Simulation summary

According to r²SCAN, triclinic ZrNa₂Ge₂O₇ [P1̄] has a total spin moment per formula unit of 0.00 μB.

According to r²SCAN, tetragonal GaRh₄Ni₄ [I4/mmm] has a total spin moment per formula unit of 4.35 μB.